Simulation summary

With r2SCAN+U, we obtain for monoclinic nickel fluoride NiF$_3$ (C2/c) a ρ$_{calc}$ of 4.49 g/cm3 and an E$_{hull}$ (compound itself excluded from the hull) of 17 meV per atom.